- Cu2CdSnSe3S (#8): HSE06+D3 average volume per atom 22.9 Å³ per atom
- HfScRh2Cu2Si4 (#21): AM05 average volume per atom 14.5 Å³ per atom